Calculated properties

compound & symmetry & theory & remark & result \\
\hline
BaYS2 & R-3m & r²SCAN+rVV10 & - & unscreened intraband plasma energy 4.54 eV; energy of the lowest plasmon mode 2.08 eV; spectral width of the transmission window above the plasmon 1.58 eV; plasmonic quality factor −ε1/ε2 at 633 nm 0.97; percentage of solar radiation absorbed by an opaque slab 45 %; VLT (10 nm film) 93 % \\
GaBe₂CuTe₄ & I4̄2m, no. 121 & r²SCAN + SOC & The undoped crystal's own electrons and holes change the coefficient by 10 μV/K or more up to 10¹⁸ per cm³ at 900 K, and the second set's often at heavier doping and lower temperature too. Those values hang on the gap, and on giving electrons and holes the same relaxation time. r2SCAN usually makes a gap too narrow. HSE06 gives these bands a gap of 1.37 eV & σa/τ (undoped, 600 K) 0.00050 ×10¹⁸ per Ω m s; σa/τ (undoped, 900 K) 0.017 ×10¹⁸ per Ω m s; intrinsic σ/τ along c at 600 K 0.00054 ×10¹⁸ per Ω m s; intrinsic σ/τ along c at 900 K 0.018 ×10¹⁸ per Ω m s \\